compound; functional; remark; result
P2_1/m zirconium trisulfide (001)/P-1 HZO(001) [baddeleyite (001)]; r2SCAN+rVV10; -; "ideal work of separation 0.33 J m-2; d_min (film–substrate) 3.01 Å; interfacial dipole -0.44 eV"
R-3m Sb(01-15) on Pnma Sr2Si(001); r2SCAN+rVV10; this method failed a lab check: work of separation; ideal work of separation 0.97 J m-2
R-3m thallium antimony telluride (11-20)/C2/m arsenic telluride (001); r2SCAN+rVV10; -; "ideal work of separation 0.46 J m-2; d_min (film–substrate) 2.93 Å"
Fm-3m calcium fluoride (110)/P-4m2 CdZnTe2(100) [zincblende (110)]; r2SCAN+rVV10; -; "ideal work of separation 0.27 J m-2; d_min (film–substrate) 2.26 Å; interfacial dipole -1.28 eV"
CuAu(101)/pentamolybdenum trisilicide (101) (W5Si3 structure); r2SCAN+rVV10; -; "ideal work of separation 3.08 J m-2; work of adhesion W_ad (at most 2γ_metal) 2.81 J m-2; wetting angle 0 °; interfacial separation 1.85 Å"